Computed values

Zr4NbMo12SbO48 [P3] | r²SCAN+rVV10 | cell volume V (Z = 1): 995.3 Å³
tistarite (Ti₂O₃) | MACE-MPA-0 (machine-learned potential) | cell volume V (hexagonal axes, Z = 6): 316.8 Å³
triclinic Be₄Si₂BPN₈ [P1] | DFT-r2SCAN | cell volume V (Z = 1): 124.5 Å³
ScAl19N18 [P3m1] | DFT-r2SCAN | cell volume V: 417.2 Å³ | number of formula units Z: 1 | volume per atom: 10.98 Å³
trigonal Ca₂MgI₆ [P-31m] | r²SCAN+rVV10 | cell volume V (9 atoms): 345.7 Å³
monoclinic CrSbF₈ [C2/m] | r²SCAN+U | cell volume V (40 atoms): 641.2 Å³
orthorhombic HfO₂ [Pnma] | PET-OMat-S+D3(BJ) (machine-learned potential) | cell volume V: 138.1 Å³ | number of formula units Z: 4
K3La2InS6 [C2/m] | r²SCAN+rVV10 | cell volume V (24 atoms): 649.9 Å³